Calculated properties

Task: estimate the DFT (r2SCAN) result for TaKN2 (Pna21).
Answer: formation energy -1.12 eV/atom

Task: estimate the DFT-PBEsol result for PdMgF6 (R-3).
Answer: formation energy -2.13 eV/atom

Q: What does r2SCAN+rVV10 give for bismuth (C2/m)?
A: The formation energy is 0.07 eV/atom.

Q: What does r2SCAN+rVV10 give for Pb2CuCs3Ge2 (Pmmn)?
A: The formation energy is -0.24 eV/atom.

Task: estimate the DFT (r2SCAN) result for Sn4RhNi (P4/mmm).
Answer: formation energy -0.28 eV/atom

Q: What does hybrid DFT (HSE06) give for Cs3TlTe2O6 (P-3)?
A: The formation energy is -1.30 eV/atom.

Experimentally, AgSbS2 (phase not stated) has a formation enthalpy of -103 kJ/mol, or -0.267 eV/atom (298 K, EMF).
Task: estimate the r2SCAN+D4 result for α-silver antimony sulfide (C2/c).
Answer: formation energy -0.27 eV/atom

Q: What does DFT (LDA) give for V2BeC2 (P63/mmc)?
A: The formation energy is -0.42 eV/atom.